Simulation summary

PdRb6Ge4Cl24 (C2/m), (001) face / r2SCAN+rVV10 / surface formation energy 0.09 J/m²
Cu2HgSe2S (Cmc21), (310) surface / r²SCAN / surface formation energy 0.35 J/m²
TiRb2Cl4Br2 (I4/mmm), (100) face, 7.1 Å thick layer / LDA (remark: doubtful: it includes the strain energy of another functional's geometry) / surface formation energy 0.15 J/m²
TiZrCa2Si2O10 (P-1), (110) face / r²SCAN / surface formation energy 0.85 J/m²
La2MgO4 (Pbam), (100) surface / r²SCAN (remark: may be polar) / surface formation energy 1.64 J/m²
PtNiCa (Imma), (101) face, terminated by a half layer of Ni, with Ca beneath / r²SCAN / surface formation energy 1.37 J/m²
Tl9BiTe6 (I4/m), (130) surface / r2SCAN+rVV10 / surface formation energy 0.38 J/m²
CoLa2Ba2Te2O12 (R-3), (0001) face, Ba-terminated, with 3 O beneath / r2SCAN+U / surface formation energy 0.52 J/m²
HfBaN2 (P4/nmm), (001) face, Ba-terminated, with N beneath / r²SCAN / surface formation energy 0.57 J/m²
Ga2LiCsS2Cl4 (P1), (1-20) face / r²SCAN (remark: perhaps lowered by a distortion) / surface formation energy 0.21 J/m²
Zn2SiO4 (I-42m), (101) face, O-terminated, with Zn beneath / r²SCAN / surface formation energy 0.79 J/m²
HfZn (Pm-3m), (111) surface / PBEsol / surface formation energy 2.13 J/m²
NiLuO3 (Pnma), (010) face / r²SCAN / surface formation energy 1.62 J/m²
RbSb2Se4 (P-1), (110) face, 10.6 Å thick layer / r²SCAN / surface formation energy 0.19 J/m²
HgAuTeI (Pmma), (012) surface / r2SCAN+rVV10 / surface formation energy 0.22 J/m²
C15 Fe2Gd (Fd-3m), (100) face, terminated by a half layer of Gd, with 2 Fe beneath / r²SCAN / surface formation energy 1.52 J/m²